Calculated properties

Dy2Hf2O7 in No. 227
functional: r2SCAN
remark: with most of the surface rearranged
mean surface energy of the equilibrium shape: 1.31 J/m²
share of the equilibrium shape on its main form of face: 100 %
flatness of the equilibrium shape: 1
elongation of the equilibrium shape: 1
sphericity of the equilibrium shape: 0.93
formation energy of a 5 nm particle: -3.716 eV per atom

BaN2Zr in No. 129
functional: r2SCAN
mean surface energy of the equilibrium shape: 0.90 J/m²
share of the equilibrium shape on its main form of face: 43 %
flatness of the equilibrium shape: 1.71
elongation of the equilibrium shape: 1
sphericity of the equilibrium shape: 0.86
formation energy of a 5 nm particle: -1.390 eV per atom